DFT results

crystal & space group & system & theory & volume [Å³ per atom] \\
\hline
La$_{2}$Rh$_{3}$CuP$_{4}$ & P$\bar{4}$m2, No. 115 & - & DFT (r2SCAN) & 17.0 \\
Ta$_{5}$Se$_{4}$ & I4/m, No. 87 & - & DFT-LDA & 17.9 \\
CdMoTe$_{2}$ & Pm, No. 6 & - & r2SCAN+rVV10 & 31.2 \\
In6NP3As2 & Pm & - & DFT (r2SCAN) & 24.6 \\
CsAg$_{2}$F$_{7}$ & C2/c, No. 15 & - & DFT (r2SCAN) & 17.7 \\
Co$_{4}$N & Pm$\bar{3}$m, No. 221 & -1% uniaxial deformation along [001] & SevenNet-l3i5 (machine-learned potential) & 10.3 \\
Ba3Zn2Al4 & P-6m2 & - & DFT (r2SCAN) & 30.6 \\
Mg$_{2}$Ti$_{2}$Pd & I4/mmm, No. 139 & - & hybrid DFT (HSE06) & 18.0 \\